Simulation summary

At the r²SCAN level, Bi2Mo2O9 in P21/c (remark: without LO-TO splitting) shows a highest phonon wavenumber at q = 0 (without LO–TO splitting) of 922 cm⁻¹.
At the B3LYP level, ScAuO2 in R-3m, No. 166 (remark: without LO-TO splitting) shows a highest phonon wavenumber at q = 0 (without LO–TO splitting) of 653 cm⁻¹.
According to r²SCAN, Cs2CO3 (cesium carbonate) in P6_3/mmc, No. 194 (remark: has imaginary modes; without LO-TO splitting) has a highest phonon wavenumber at q = 0 (without LO–TO splitting) of 1394 cm⁻¹.
According to HSE, YPd2Al3 in P6/mmm (+1.5% biaxial strain in the (10-10) plane) (remark: without LO-TO splitting) has a highest phonon wavenumber at q = 0 (without LO–TO splitting) of 432 cm⁻¹.